Calculated properties

Crystal; Symmetry; Theory; Result
CrNiPt₂; P4/mmm; DFT-r2SCAN; "cell volume V 54.64 Å³; number of formula units Z 1"
V₃CrIr₆; P2₁/m; DFT-r2SCAN; "unit cell volume 274.2 Å³; number of formula units Z 2; volume per atom 13.71 Å³"
BaSn₂S₅; Pccn; DFT-PBEsol; "cell volume 796.2 Å³; number of formula units Z 4"
antiperovskite Sc3InC; Pm-3m; DFT-r2SCAN; unit cell volume (Z = 1) 93.74 Å³
LiZnVO₄; Imma; DFT-r2SCAN; cell volume (28 atoms) 281.1 Å³
B₃NP₂; P3m1; GFN1-xTB (tight binding); volume of the conventional unit cell (12 atoms) 120.0 Å³
Rb₂CaF₂I₂; I4/mmm; PET-MAD-S 1.6 (machine-learned potential); "unit cell volume (Z = 2) 410.9 Å³; volume per atom 29.35 Å³"
Ge2SSe2Te; P3m1; rVV10; "conventional cell volume 147.3 Å³; number of formula units Z 1"